beta-GaS (space group P6₃/mmc)
functional: a thermal average over PBEsol's bands (fitted to HSE06's)
electron conductivity effective mass (HSE06): 0.578 mₑ